DFT results

Task: estimate the DFT-LDA result for ordered GaP0.5As0.25Sb0.25 in I-42m.
Answer: cell volume 358.7 Å³ and number of atoms in the cell 16